DFT results

When L10 VPt is calculated with DFT (PBEsol), the cell volume V (Z = 1) is 27.55 Å³.
When α-NaVO3 is calculated with hybrid DFT (HSE06), the volume of the unit cell is 571.8 Å³ and the number of formula units Z is 8.
We ran hybrid DFT (HSE06) on Au1 La1 Te1 (P4/nmm, tetragonal) and found that its cell volume V is 174.8 Å³ and its number of atoms in the cell is 6.
We ran DFT (r2SCAN) on Na2Ca3Ta2O9 (R32) and found that its unit cell volume (hexagonal axes) is 672.0 Å³ and its number of formula units Z is 3.
When Ag3 Ba2 In1 Sn4 (C2, monoclinic) is calculated with DFT (r2SCAN), the unit cell volume (Z = 2) is 559.4 Å³.
We ran DFT (r2SCAN) on Cu2 Mg1 O2 S2 Sr2 (I4/mmm, tetragonal) and found that its unit cell volume (Z = 2) is 281.3 Å³ and its volume per atom is 15.63 Å³.
When Cs1 Ge2 Ir2 (I4/mmm, tetragonal) is calculated with DFT (r2SCAN), the unit cell volume (10 atoms) is 250.2 Å³ and the volume per atom is 25.02 Å³.
When ordered Si0.5Ge0.5 (P6_3/mmc, hexagonal) is calculated with PET-OMat-S (machine-learned potential) (remark: doubtful: it relaxed to a cell whose proportions differ from the given one's by over 8%), the unit-cell volume is 73.69 Å³, the number of atoms in the cell is 4 and the volume per atom is 18.42 Å³.